First-principles data

When tetragonal lithium cobalt orthosilicate (Li2CoSiO4) (space group I-42m) is calculated with r2SCAN+U, the volume of the conventional unit cell (16 atoms) is 161.6 Å³. We ran GGA-PBEsol on tetragonal MoIr4Al5 (space group P4/mmm) and found that its volume of the conventional unit cell is 136.4 Å³, its number of atoms in the cell is 10 and its volume per atom is 13.64 Å³. When monoclinic silicon dioxide (SiO2) (space group C2) is calculated with WC, the volume of the conventional unit cell (24 atoms) is 404.7 Å³ and the volume per atom is 16.86 Å³. When monoclinic AlGa3Se3S2 (space group Cm) is calculated with MACE-MPA-0 (machine-learned potential), the volume of the conventional unit cell is 391.6 Å³, the number of formula units Z is 2 and the volume per atom is 21.76 Å³. We ran r²SCAN on orthorhombic InAlN2 (space group Pna2_1) and found that its volume of the conventional unit cell is 203.7 Å³, its number of formula units Z is 4 and its volume per atom is 12.73 Å³. When trigonal Sn2Ge5Si (space group P3m1) is calculated with r²SCAN, the volume of the conventional unit cell is 202.9 Å³ and the number of formula units Z is 1. When orthorhombic Cs2AuBi (space group Cmcm) is calculated with r²SCAN, the volume of the conventional unit cell (Z = 4) is 715.1 Å³. We ran rMS-RPBEl on tetragonal Sc2ZnIn (space group P4/mmm) and found that its volume of the conventional unit cell (4 atoms) is 83.35 Å³.